Calculated properties

According to PBEsol, ZnCdBeSe₃ (space group P3m1) has a unit-cell volume (6 atoms) of 134.0 Å³ and a volume per atom of 22.34 Å³.
At the r2SCAN level, copper thiophosphate (space group Pmn2₁) shows a conventional cell volume of 274.3 Å³ and a number of formula units Z of 2.
At the r2SCAN level, ScErO₃ (space group P6₃cm) shows a unit cell volume (30 atoms) of 391.8 Å³ and a volume per atom of 13.06 Å³.
According to MACE-MPA-0 (machine-learned potential), Co₃NbSi₄ (space group R3) has a conventional cell volume (hexagonal axes, Z = 3) of 295.2 Å³.
At the rev-vdW-DF2 level, bcc titanium shows a unit cell volume of 33.74 Å³ and a number of atoms in the cell of 2.
At the r2SCAN level, PtMgF₆ (space group R3̄) shows a unit cell volume (hexagonal axes, Z = 3) of 294.0 Å³.
At the r2SCAN level, Co8Pt (space group I4/mmm) shows a cell volume V (18 atoms) of 205.6 Å³.
According to r²SCAN+U, CoMgGd₂O₆ (space group R3̄) has a unit cell volume (hexagonal axes, Z = 3) of 324.9 Å³.